Task: estimate the r2SCAN meta-GGA result for Lu3InGe4O14 (space group #166).
Answer: conduction-band density of states effective mass 0.33 m_0, effective electron mass m_n* in the direction of lowest mass 0.33 m_0, electron effective mass in the heaviest direction 0.35 m_0, vertical energy gap from the conduction band edge to the next band up 1.60 eV, m*_DOS,h 6.90 m_0 and effective hole mass m_h* along the direction of smallest mass 1.79 m_0

Task: estimate the r2SCAN meta-GGA result for TlGaO2 (space group #46).
Answer: conduction-band density of states effective mass 1.38 m_0, effective electron mass m_n* in the direction of lowest mass 0.50 m_0, electron effective mass in the heaviest direction 0.56 m_0, vertical energy gap from the conduction band edge to the next band up 1.97 eV, m*_DOS,h 3.06 m_0 and effective hole mass m_h* along the direction of smallest mass 1.00 m_0

Task: estimate the r²SCAN+D4 result for Cd2SeCl2 (space group #164).
Answer: conduction-band density of states effective mass 0.88 m_0, minimum energy separation to the next conduction band for states near the CBM 2.91 eV, effective electron mass m_n* in the direction of lowest mass 0.27 m_0, electron effective mass in the heaviest direction 1.03 m_0, vertical energy gap from the conduction band edge to the next band up 3.19 eV and m*_DOS,h 4.05 m_0

Task: estimate the r2SCAN meta-GGA result for Mg2MnSbN (space group #123).
Answer: conduction-band density of states effective mass 0.62 m_0, effective electron mass m_n* in the direction of lowest mass 0.23 m_0, electron effective mass in the heaviest direction 2.91 m_0, vertical energy gap from the conduction band edge to the next band up 0.41 eV, m*_DOS,h 0.84 m_0 and effective hole mass m_h* along the direction of smallest mass 0.41 m_0

Task: estimate the r²SCAN+rVV10 result for In3I2Cl (space group #63).
Answer: conduction-band density of states effective mass 0.35 m_0, effective electron mass m_n* in the direction of lowest mass 0.22 m_0, electron effective mass in the heaviest direction 0.53 m_0, vertical energy gap from the conduction band edge to the next band up 0.78 eV, m*_DOS,h 0.36 m_0 and effective hole mass m_h* along the direction of smallest mass 0.21 m_0

Q: What does r²SCAN+rVV10 give for NaNbN2 (space group #166)?
A: The conduction-band density of states effective mass is 1.57 m_0, the effective electron mass m_n* in the direction of lowest mass is 0.56 m_0, the electron effective mass in the heaviest direction is 1.10 m_0, the vertical energy gap from the conduction band edge to the next band up is 2.33 eV, the m*_DOS,h is 1.39 m_0 and the effective hole mass m_h* along the direction of smallest mass is 0.27 m_0.

Q: What does r²SCAN+rVV10 give for Sr2PbSe3 (space group #139)?
A: The conduction-band density of states effective mass is 0.93 m_0, the effective electron mass m_n* in the direction of lowest mass is 0.14 m_0, the electron effective mass in the heaviest direction is 10.16 m_0, the vertical energy gap from the conduction band edge to the next band up is 1.00 eV, the m*_DOS,h is 1.31 m_0 and the effective hole mass m_h* along the direction of smallest mass is 0.17 m_0.

Q: What does r²SCAN+rVV10 give for CuHfTaS5 (space group #36)?
A: The conduction-band density of states effective mass is 1.34 m_0, the effective electron mass m_n* in the direction of lowest mass is 0.21 m_0, the electron effective mass in the heaviest direction is 8.90 m_0, the vertical energy gap from the conduction band edge to the next band up is 0.06 eV, the m*_DOS,h is 0.81 m_0 and the effective hole mass m_h* along the direction of smallest mass is 0.19 m_0.